First-principles data

Formula; Space group; Method; Static dielectric constant ε0
HfCaGe2O7; No. 5; DFT (r2SCAN); 17
ThSe3; No. 11; r2SCAN and r2SCAN+rVV10; 10
TiMnLiO4; No. 95; r2SCAN, with HSE06's ε∞; 22
GaSiO3; No. 15; r2SCANh; 5